Computed values

When Li6Ba2Al in P-3m1 is calculated with DFT (r2SCAN), the volume of the conventional unit cell is 275.5 Å³ and the number of atoms in the cell is 9.
We ran PBE+U on millerite (nickel sulphide) in R3m and found that its unit cell volume (hexagonal axes) is 321.5 Å³ and its number of formula units Z is 9.
We ran DFT (PBE) on dicalcium plumbide in Pnma and found that its unit cell volume is 396.7 Å³ and its number of atoms in the cell is 12.
We ran GFN1-xTB (tight binding) on PbSi3C4 in Cm and found that its volume of the conventional unit cell (16 atoms) is 200.7 Å³ and its volume per atom is 12.54 Å³.
When Hf8Cu5Pb2 in Cmmm is calculated with DFT (r2SCAN), the volume of the unit cell is 588.3 Å³ and the number of formula units Z is 2.
When Sn(OH)Br in R3m is calculated with r2SCAN+rVV10, the unit-cell volume (hexagonal axes, 12 atoms) is 237.4 Å³.
We ran r2SCAN+rVV10 on LaGaTe3 in Cmcm and found that its conventional cell volume (Z = 4) is 668.4 Å³.
When Li2Pt in P63/mmc is calculated with DFT (r2SCAN), the volume of the conventional unit cell (6 atoms) is 80.34 Å³ and the volume per atom is 13.39 Å³.
We ran PBEsol+D3(BJ) on BAlAsSb in Pmm2 and found that its unit-cell volume is 80.25 Å³, its number of atoms in the cell is 4 and its volume per atom is 20.06 Å³.
We ran DFT (r2SCAN) on mercury(II) chromate in Cmcm and found that its volume of the unit cell is 359.8 Å³ and its number of formula units Z is 4.
We ran PET-OMAD-S (machine-learned potential) on rutile tin(IV) oxide and found that its unit cell volume (Z = 2) is 73.09 Å³ and its volume per atom is 12.18 Å³.
We ran DFT (PBEsol) on Pb2Zn2S3Te in R3m and found that its conventional cell volume (hexagonal axes) is 642.0 Å³, its number of formula units Z is 3 and its volume per atom is 26.75 Å³.
When YCoSb2 in P4/nmm is calculated with DFT (PBEsol), the cell volume is 170.1 Å³, the number of atoms in the cell is 8 and the volume per atom is 21.27 Å³.
We ran DFT (r2SCAN) on Ti2AlO5 in Cmcm and found that its unit cell volume (32 atoms) is 344.8 Å³.
We ran DFT (r2SCAN) on Ga8SbAs7 in F-43m and found that its cell volume V is 1503 Å³ and its number of formula units Z is 4.
When Ti3P in I-4 is calculated with DFT (r2SCAN), the volume of the unit cell (Z = 8) is 491.2 Å³.
We ran SevenNet-0 (machine-learned potential) on MgHgSe2 in I-42d and found that its unit cell volume is 463.3 Å³ and its number of formula units Z is 4.
When Mg2In12Sn10PTe23 in Imm2 is calculated with r2SCAN+rVV10, the cell volume V (96 atoms) is 2860 Å³ and the volume per atom is 29.79 Å³.
When LiRhCdSn in R-3m is calculated with r2SCAN+rVV10, the unit cell volume (hexagonal axes, Z = 6) is 398.4 Å³.
When CsTmZnTe3 in Cmcm is calculated with BEEF-vdW, the conventional cell volume (24 atoms) is 904.1 Å³ and the volume per atom is 37.67 Å³.
We ran DFT (r2SCAN) on Li5NBr2 in Immm and found that its unit cell volume is 274.7 Å³ and its number of atoms in the cell is 16.
When strontium molybdate(VI) in I41/amd is calculated with DFT (PBEsol), the cell volume V is 396.5 Å³, the number of formula units Z is 4 and the volume per atom is 16.52 Å³.
We ran DFT (r2SCAN) on ternary skutterudite Ge3Ir2Se3 in R-3 and found that its cell volume (hexagonal axes, 96 atoms) is 1915 Å³.
We ran DFT (PBEsol) on nickeline (nickel monoarsenide) in P63/mmc and found that its unit cell volume (Z = 2) is 55.54 Å³.